Calculated properties

Crystal; Space group; Functional; Result
Lu2C3N6; R-3c, No. 167; r2SCAN+SOC; "unit-cell volume (hexagonal axes) 1001 Å³; number of formula units Z 6"
CsK5O2I2; Cmmm; r2SCAN; "unit-cell volume 632.8 Å³; number of formula units Z 2"
TaNbSe2Te2; P3m1, No. 156; optB88-vdW; "unit-cell volume 154.7 Å³; number of formula units Z 1"
In2SSe2; Cm, No. 8; TM; "unit-cell volume 276.0 Å³; number of atoms in the cell 10"
K4CaSi2S6; C2, No. 5; HSE06; "unit-cell volume (26 atoms) 680.2 Å³; volume per atom 26.16 Å³"
Ca2PtPd; Fm-3m, No. 225; r2SCAN; "unit-cell volume 338.1 Å³; number of atoms in the cell 16; volume per atom 21.13 Å³"
beta-K2CO3; -; PBEsol+D3(BJ); "unit-cell volume 351.5 Å³; number of formula units Z 4"
BaZn2P2; P-3m1, No. 164; BEEF-vdW; "unit-cell volume 113.7 Å³; number of atoms in the cell 5"
Gd2CuO4; I4/mmm, No. 139; B3LYP; "unit-cell volume 184.9 Å³; number of atoms in the cell 14; volume per atom 13.21 Å³"
TbTe; P4/nmm, No. 129; r2SCAN; unit-cell volume (Z = 2) 117.0 Å³
KLaTi2O6; Amm2, No. 38; r2SCAN; "unit-cell volume 238.7 Å³; number of formula units Z 2"
Ta2BSe2; R-3m, No. 166; rVV10; unit-cell volume (hexagonal axes, 15 atoms) 276.1 Å³